When TaVN2 [No. 44] is calculated with PET-OMat-S (machine-learned potential), the unit cell volume (8 atoms) is 78.82 Å³ and the volume per atom is 9.853 Å³.
We ran WC on K3TeH [No. 221] and found that its cell volume is 147.2 Å³ and its number of formula units Z is 1.
When BaAg4Si2 [No. 65] is calculated with r2SCAN, the unit-cell volume is 287.1 Å³, the number of atoms in the cell is 14 and the volume per atom is 20.51 Å³.
We ran r2SCAN on MgGeSi2N4 [No. 82] and found that its volume of the unit cell (16 atoms) is 182.1 Å³ and its volume per atom is 11.38 Å³.
We ran MACE-MPA-0+D3(BJ) (machine-learned potential) on Mg2Mn2S3Te [No. 160] and found that its conventional cell volume (hexagonal axes) is 579.1 Å³ and its number of formula units Z is 3.
We ran r2SCAN on Hg3S2F2 [No. 199] and found that its cell volume V is 547.7 Å³ and its number of formula units Z is 4.
We ran r2SCAN on BaTe3 [No. 113] and found that its unit-cell volume (8 atoms) is 289.7 Å³.
When Ca3Bi2Sb [No. 193] is calculated with PBEsol, the volume of the conventional unit cell is 396.3 Å³ and the number of formula units Z is 2.
When Al4P2AsSb [No. 25] is calculated with LDA, the cell volume is 179.7 Å³ and the number of formula units Z is 1.
We ran PBEsol on LiYLuF7 [No. 38] and found that its conventional cell volume (20 atoms) is 326.6 Å³.
When NbOBrI2 [No. 12] is calculated with r²SCAN+D3(BJ), the volume of the unit cell (20 atoms) is 588.1 Å³.
When CdHg3S3Te [No. 31] is calculated with PBEsol, the unit cell volume is 436.3 Å³, the number of atoms in the cell is 16 and the volume per atom is 27.27 Å³.
When ScSi2NbO8 [I-4m2] is calculated with MACE-MPA-0 (machine-learned potential), the volume of the unit cell is 260.1 Å³ and the number of formula units Z is 2.
We ran MACE-MPA-0 (machine-learned potential) on InAlPBi [No. 160] and found that its volume of the unit cell (hexagonal axes, 12 atoms) is 354.5 Å³.
When NbFeGe [No. 62] is calculated with r2SCAN, the cell volume V is 169.3 Å³ and the number of atoms in the cell is 12.
When U3Fe3Sb4 [No. 220] is calculated with r2SCAN, the cell volume V is 865.2 Å³ and the number of atoms in the cell is 40.